Calculated properties

| formula | symmetry | functional | ΘD [K] | observed |
|---|---|---|---|---|
| rhombohedral Sb | R-3m | HSE06+D3 | 253 | Debye temperature 200 K (rhombohedral, 298 K, calorimetric) |